Computed values

Compound; Space group; Functional; Elastic tensor component C11 [GPa]; Elastic tensor component C12 [GPa]; Elastic tensor component C13 [GPa]; Elastic tensor component C33 [GPa]; Elastic tensor component C44 [GPa]
Nd3CuSnSe7; P63; r2SCAN+rVV10; 104; 35.3; 46.2; 55.8; 30.1